With r2SCAN meta-GGA, we obtain for orthorhombic O4 Pt1 Ru1 (space group Cmmm, #65) an ε$_{2}$^inter(0.5 eV) of 3.4, an ε$_{2}$^inter(0.75 eV) of 2.5, an ε$_{2}$^inter(1 eV) of 9.6, an ε$_{2}$^inter(1.25 eV) of 10, an ε$_{2}$^inter(1.5 eV) of 11 and an ε$_{2}$^inter(2 eV) of 8.5.
With r2SCAN meta-GGA, we obtain for orthorhombic Ir1 Si1 Sr2 (space group Amm2, #38) an ε$_{2}$^inter(0.5 eV) of 19, an ε$_{2}$^inter(0.75 eV) of 22, an ε$_{2}$^inter(1 eV) of 19, an ε$_{2}$^inter(1.25 eV) of 14, an ε$_{2}$^inter(1.5 eV) of 16 and an ε$_{2}$^inter(2 eV) of 14.
With r2SCAN meta-GGA, we obtain for monoclinic Ga3 In4 Zn1 (space group C2/m, #12) an ε$_{2}$^inter(0.5 eV) of 171, an ε$_{2}$^inter(0.75 eV) of 141, an ε$_{2}$^inter(1 eV) of 93, an ε$_{2}$^inter(1.25 eV) of 66, an ε$_{2}$^inter(1.5 eV) of 45 and an ε$_{2}$^inter(2 eV) of 25.
Calculations on tetragonal ordered BaGa$_{2.5}$Al$_{1.5}$ (space group P$\bar{4}$m2, #115) with r2SCAN meta-GGA yield an ε$_{2}$^inter(3 eV) of 18 and an ε$_{2}$^inter(5 eV) of 4.7.
Calculations on monoclinic Ru2 Si1 Y2 (space group C2/c, #15) with r2SCAN meta-GGA yield an ε$_{2}$^inter(3 eV) of 17 and an ε$_{2}$^inter(5 eV) of 7.4.
Calculations on Zr3PN6 (space group Cmc21) with r2SCAN meta-GGA yield an ε$_{2}$^inter(3 eV) of 1.5 and an ε$_{2}$^inter(5 eV) of 6.2.
With r2SCAN meta-GGA, we obtain for orthorhombic Cu1 La1 Zr1 (space group Cmcm, #63) an ε$_{2}$^inter(3 eV) of 11 and an ε$_{2}$^inter(5 eV) of 7.4.
With r2SCAN meta-GGA, we obtain for orthorhombic Al2 Ge1 Si1 Y2 (space group Amm2, #38) an ε$_{2}$^inter(0.5 eV) of 20, an ε$_{2}$^inter(0.75 eV) of 22, an ε$_{2}$^inter(1 eV) of 29, an ε$_{2}$^inter(1.25 eV) of 25, an ε$_{2}$^inter(1.5 eV) of 23 and an ε$_{2}$^inter(2 eV) of 21.
With r2SCAN meta-GGA, we obtain for monoclinic Au2 La5 Pd5 (space group C2/m, #12) an ε$_{2}$^inter(0.5 eV) of 82, an ε$_{2}$^inter(0.75 eV) of 45, an ε$_{2}$^inter(1 eV) of 25, an ε$_{2}$^inter(1.25 eV) of 20, an ε$_{2}$^inter(1.5 eV) of 17 and an ε$_{2}$^inter(2 eV) of 14.
Calculations on tetragonal Ca1 Cu1 Si3 (space group I4mm, #107) with r2SCAN meta-GGA yield an ε$_{2}$^inter(3 eV) of 20 and an ε$_{2}$^inter(5 eV) of 7.4.
Calculations on cubic Ba2 Bi1 Ga1 O6 (space group Fm$\bar{3}$m, #225) with r2SCAN meta-GGA yield an ε$_{2}$^inter(3 eV) of 1.9 and an ε$_{2}$^inter(5 eV) of 1.5.
Calculations on rhombohedral La2 Rh7 (space group R$\bar{3}$m, #166) with r2SCAN meta-GGA yield an ε$_{2}$^inter(3 eV) of 16 and an ε$_{2}$^inter(5 eV) of 8.4.